DFT results

B$_2$Cu$_3$Si$_3$ (P-1); DFT (r2SCAN); net moment per formula unit 0.00 μB
Mn4Ru8SbAs3 (Pm-3m); DFT (r2SCAN) (remark: another spin order may be lower); net moment per formula unit 16.08 μB